InTiNi2 (space group Fm-3m) | r²SCAN | intraband plasma frequency Ω_p: 3.9 eV | root mean square electron velocity on the Fermi surface: 0.31 ×10⁶ m/s | logarithmic average phonon frequency ω_log: 10 meV | coupling-weighted RMS phonon energy: 14 meV | product λ⟨ω²⟩ of electron-phonon coupling strength and mean-square phonon energy: 130 meV² | λ-weighted median phonon energy: 9.6 meV
BiY2Tl3S6 (space group C2/m) | r2SCAN+rVV10 | electron effective mass m_n* (density of states): 0.47 m_0 | CB effective density of states at 300 K: 8e+18 cm⁻³ | energy of the next conduction band above the lowest one: 0.94 eV | hole effective mass: 0.45 m_0 | valence-band density-of-states effective mass: 0.47 m_0 | N_V (300 K): 8.2e+18 cm⁻³
Nb2WMo (space group P4/mmm), (110) surface, 4.5 Å film | r2SCAN+rVV10 | work function Φ: 4.54 eV
Sr5Ge2Sb2 (space group Cmce) | r2SCAN+rVV10 | E_form: -0.96 eV per atom
SrCa8Sb6 (space group R-3) | r2SCAN+rVV10 | K/μ: 2.00 | longitudinal acoustic velocity: 3.90 km s⁻¹ | transverse elastic wave velocity v_t: 2.14 km s⁻¹ | Debye velocity: 2.38 km s⁻¹ | Debye temperature: 218 K | minimum lattice thermal conductivity: 0.43 W/(m·K)
RbGa3Se2O6F6 (space group P63mc) | r²SCAN | compression modulus: 40 GPa
YBa3Te4 (space group Cmmm) | r2SCAN+rVV10 | N(E_F) including spin-orbit coupling: 0.31 per eV per atom
BiSr4Te3 (space group Pm-3m) | r2SCAN+rVV10 | E_form: -1.68 eV per atom
SnAlCuSe4 (space group I-4), +1% biaxial strain in the (001) plane | HSE | perpendicular strain ε_⊥ along the (001) normal: -0.937 %
Sn2Ga5In2 (space group C2/m) | r²SCAN | atomic volume: 22.2 Å3/atom
zircon VGdO4 | optB86b-vdW | isotropic shear modulus: 45.6 GPa | tensile modulus (isotropic): 122 GPa | ν (polycrystalline): 0.342 | C11: 233 GPa | C12: 45.9 GPa | C13: 82.1 GPa
HgSbAs (space group C2/m) | r2SCAN+rVV10 | nearest-neighbour As–As distance: 2.44 Å | Sb–As nearest-neighbor distance: 2.68 Å | Hg–Sb nearest-neighbor distance: 2.93 Å